Calculated properties

ScZr₂Co₃ (P3̄m1, No. 164)
functional: r²SCAN
unit cell volume: 194.4 Å³
number of formula units Z: 2

Zr₃F₁₁ (C2, No. 5)
functional: r²SCAN
cell volume (56 atoms): 734.2 Å³